{"compound": "BaPdCuGa", "space_group": "R3m", "method": "DFT-HSE06", "calculated band gap [eV]": 0.00}
{"compound": "monoclinic intermetallic RuCo2Ni2", "space_group": "C2/m", "method": "MS-PBEl", "net magnetic moment [μB/atom]": 0.94}